isotropic Eliashberg theory in r²SCAN gives Ti4N3 (R-3m, no. 166) a superconducting temperature by isotropic Eliashberg theory of 2.7 K.